With DFT (PBEsol), we obtain for tetragonal GeAs a volume per atom of 19.9 Å³ per atom.

With DFT (r2SCAN), we obtain for Ru3Pt2 [C2/m] an interband ε2 averaged over 800–2500 nm of 95.

Calculations on Gd3ONSe2 [C2/m, #12] with DFT (r2SCAN) yield an energy offset ΔE to the next same-spin valence band of 0.00 eV.

Calculations on Fe4Ru8GaSi3 [R-3m, #166] with DFT (r2SCAN) yield an electric field gradient Vzz at Ga of 1.03 ×10²¹ V/m², a quadrupole asymmetry parameter for gallium of 0.00, a magnitude of the Ga quadrupole coupling constant of 4.27 MHz and a maximum gallium nuclear quadrupole resonance (NQR) frequency of 2.13 MHz.

Calculations on LaAu10Bi [Pmmm, #47] with DFT (r2SCAN) yield a spectral width of the hyperbolic regime of 0.00 eV and an interband ε2 averaged over 800–2500 nm of 46.

Calculations on D022 NbPd3 with MACE-MPA-0 (machine-learned potential) yield an enthalpy of formation of -0.43 eV per atom.

As measured, CuGaSe2 (chalcopyrite, I-42d) at ambient pressure has a band gap of 1.68 eV (300 K). With r2SCAN0, we obtain for chalcopyrite CuGaSe2 (at p = 0.5 GPa) a theoretical direct band gap of 2.260 eV.

With hybrid DFT (HSE06), we obtain for a pair made of a Hf substitutional on Si and interstitial K (Hf_Si–K_i) in α-quartz SiO2 (remark: the host may rearrange around Hf_Si–K_i(0)) a binding energy of the complex (neutral pair from neutral constituents, > 0 is attractive) of 0.96 eV.

With hybrid DFT (HSE06), we obtain for a S substitutional on P (SP) (next to 1 Al and 3 In) in In2Al5P3Sb4 [R3m, #160] (doped with 16.7% sulfur) (remark: doubtful: the cell isn't fully relaxed) a theoretical highest occupied to lowest unoccupied eigenvalue gap of 0.000 eV.

With r2SCAN with HSE06's shift, we obtain for HfSiAlOxNy glass (Hf:Si:Al = 66:21:13, O:N = 90:10) (remark: a learned potential made the glass) a theoretical Tauc gap energy ET of 4.684 eV and a refractive index at a wavelength of 633 nm of 2.013.

With DFT (PBEsol), we obtain for Co5Ni [P4/mmm, #123] (using the Rh5Ni cell parameters) a lowest ω_opt(Γ) (< 0 if imaginary) of 78.46 cm^-1.

With r2SCAN+rVV10, we obtain for LaAg3(CN)6·3H2O [P63/mcm] a shear modulus μ of 14.8 GPa, a Young's modulus of 39.2 GPa, a Poisson's coefficient ν of 0.33, a density ρ of 3.25 g/cm3, a modulus of hydrostatic compression of 22.9 GPa and a universal anisotropic index of 4.0.